Simulation summary

formula & space group & functional & volume [Å³ per atom] \\
\hline
TiSi$_{3}$C$_{4}$ & Pmm2, #25 & r2SCAN+rVV10 & 11.0 \\